First-principles data

According to r2SCAN+rVV10, R-3m B6P(10-11) on P21/m HfS3(001) has a work of separation of 1.20 J/m², a shortest distance across of 1.82 Å and an interface dipole of -0.0109 eV.
According to r2SCAN+rVV10, Ba3P4(100)/AlNbO4(001) has a work of separation of 0.492 J/m², a shortest distance across of 2.40 Å and an interface dipole of -0.235 eV.
According to r2SCAN+rVV10, Nb(110)/YAg(110) has a work of separation of 2.84 J/m², a shortest distance across of 2.73 Å and a contact potential of 1.19 eV.
At the r2SCAN+rVV10 level, Fm-3m NaBr(100) on P3121 Se(10-10) shows a work of separation of 0.229 J/m², a shortest distance across of 3.19 Å and an interface dipole of -0.0291 eV.
According to r2SCAN+rVV10, Nb2Se(001)/Mg(0001), fit 3 has a work of separation of 1.08 J/m², a shortest distance across of 2.78 Å and a contact potential of -0.224 eV.
At the r2SCAN+rVV10 level, Pmc21 AlInN2(100) [wurtzite (11-20)] on Cmcm Ta3N5(110), fit 2 shows a work of separation of 1.98 J/m², a shortest distance across of 1.87 Å and an interface dipole of 0.510 eV.
At the r2SCAN+rVV10 level, Nb5Se4(110)/Hf(0001) shows a work of separation of 2.45 J/m², a shortest distance across of 2.59 Å and a contact potential of -0.848 eV.
At the r2SCAN+rVV10 level, TaB2(10-12)/Cu2CdGeTe4(001) (remark: this method failed a lab check: work of separation) shows a work of separation of 2.09 J/m².